DFT results

At the DFT (PBEsol) level, Fe$_2$GeSi (P2$_1$) (remark: other calculations of this phase find no net moment) shows a total magnetic moment per formula unit of 1.89 μB.
According to DFT (LDA), Co2RuSn (Fm-3m) has a total magnetic moment of 3.43 μB per formula unit.
According to DFT (r2SCAN), F$_4$RbU (Pbcm) (remark: the magnetic order is undecided) has a total spin moment of 3.0 μB/formula unit.
According to DFT (r2SCAN), NaO$_7$RbTl$_2$V$_2$ (P3) has a total spin moment of 0.00 μB per formula unit.
According to DFT (PBE), Li2MnF6 (P-31c) (remark: another spin order may be lower) has a magnetic moment of 3.00 μB per formula unit.
According to DFT (LDA), Co$_3$PtTe$_4$ (P2/m) has a net magnetic moment of 0.00 μB per formula unit.
At the DFT (r2SCAN) level, Ag$_2$K$_4$O (I4/mmm) shows a magnetic moment of 0.00 μB per formula unit.
At the DFT (r2SCAN) level, Al$_2$EuGa$_2$ (I4/mmm) shows a net moment of 7.04 μB per formula unit.
At the HSEsol level, Na3As (Fm-3m) shows a net moment of 0.00 μB/formula unit.
At the DFT (r2SCAN) level, Co$_3$Ni (P2/m) (remark: another spin order may be lower) shows a net moment of 5.89 μB per formula unit.
According to r²SCAN+rVV10, Ba2Bi2Te2S3 (P-4m2) has a net moment per formula unit of 0.00 μB.
At the DFT (PBE) level, SrRh2Ga2 (I4/mmm) shows a total magnetic moment per formula unit of 0.00 μB.